Computed values

## trigonal Mn$_4$Nb$_2$O$_9$ (P$\bar{3}$c1)
revPBE+D3 results
remark: D3 may have made this false
unit cell volume: 347.1 Å³
number of formula units Z: 2

## orthorhombic caesium uranate (Cmmm)
SG4 results
unit cell volume: 368.9 Å³
number of atoms in the cell: 14

## orthorhombic CuHg$_2$GaSe$_4$ (Ama2)
PET-OMat-S (machine-learned potential) results
cell volume V (Z = 4): 841.6 Å³
volume per atom: 26.30 Å³

## orthorhombic Ti$_6$MoCu (Pmmm)
r2SCAN+SOC results
unit-cell volume (Z = 1): 128.7 Å³

## PbYBiZrO6 (P4bm)
r2SCAN+rVV10 results
volume of the unit cell: 300.2 Å³
number of formula units Z: 2

## RbAlS2 (C2/c)
r2SCAN+rVV10 results
unit cell volume: 440.8 Å³
number of formula units Z: 4

## triclinic C$_6$H$_{12}$Cl$_2$HgN$_4$S$_3$ (P$\bar{1}$)
SevenNet-0+D3(BJ) (machine-learned potential) results
cell volume: 633.6 Å³
number of formula units Z: 2

## orthorhombic aluminum orthoarsenate (C222$_1$)
r2SCAN results
volume of the unit cell (Z = 4): 363.8 Å³